First-principles data

compound, symmetry, functional, result
tetragonal CaCuBN, "P4/nmm, #129", r²SCAN, field gradient Vzz (Ca) 0.94 ×10²¹ V/m²; field gradient's asymmetry (Ca) 0.00; quadrupole coupling size (Ca) 0.930 MHz; highest NQR line (Ca) 0.199 MHz; field gradient Vzz (Cu) -0.97 ×10²¹ V/m²; field gradient's asymmetry (Cu) 0.00
rhombohedral Sr2CaBiO6 (strontium calcium bismuth oxide), "R-3, #148", r²SCAN, field gradient Vzz (O) 6.76 ×10²¹ V/m²; field gradient's asymmetry (O) 0.13; quadrupole coupling size (O) 4.19 MHz; highest NQR line (O) 1.25 MHz
orthorhombic intermetallic Ho2Ni2In, "Cmmm, #65", r²SCAN, field gradient Vzz (Ni) 5.56 ×10²¹ V/m²; field gradient's asymmetry (Ni) 0.58; quadrupole coupling size (Ni) 21.8 MHz; highest NQR line (Ni) 11.5 MHz; field gradient Vzz (In) -13.0 ×10²¹ V/m²; field gradient's asymmetry (In) 0.24
monoclinic intermetallic Y3PdGa3, "C2/m, #12", r²SCAN, field gradient Vzz (Pd) 6.45 ×10²¹ V/m²; field gradient's asymmetry (Pd) 0.47; quadrupole coupling size (Pd) 103 MHz; highest NQR line (Pd) 29.7 MHz
tetragonal Sc5AlSb2 (scandium aluminum antimonide), "I4/mcm, #140", r²SCAN, field gradient Vzz (Al) 1.89 ×10²¹ V/m²; field gradient's asymmetry (Al) 0.00; quadrupole coupling size (Al) 6.71 MHz; highest NQR line (Al) 2.01 MHz; field gradient Vzz (Sb) -11.3 ×10²¹ V/m²; field gradient's asymmetry (Sb) 0.87
tetragonal RbCaFe4As4 (rubidium calcium iron arsenide), "P4/mmm, #123", r²SCAN, field gradient Vzz (Rb) -3.84 ×10²¹ V/m²; field gradient's asymmetry (Rb) 0.20; quadrupole coupling size (Rb) 12.4 MHz; highest NQR line (Rb) 6.23 MHz; field gradient Vzz (Ca) 0.44 ×10²¹ V/m²; field gradient's asymmetry (Ca) 0.55
monoclinic intermetallic Sc2Ni6Ga, "C2/m, #12", r²SCAN, field gradient Vzz (Sc) 1.04 ×10²¹ V/m²; field gradient's asymmetry (Sc) 0.03; quadrupole coupling size (Sc) 5.52 MHz; highest NQR line (Sc) 1.18 MHz; field gradient Vzz (Ga) -7.62 ×10²¹ V/m²; field gradient's asymmetry (Ga) 0.13
orthorhombic NiRhSi (nickel rhodium silicide), "Pnma, #62", r²SCAN, field gradient Vzz (Ni) 1.04 ×10²¹ V/m²; field gradient's asymmetry (Ni) 0.34; quadrupole coupling size (Ni) 4.07 MHz; highest NQR line (Ni) 2.07 MHz; field gradient Vzz (Rh) -3.72 ×10²¹ V/m²; field gradient's asymmetry (Rh) 0.41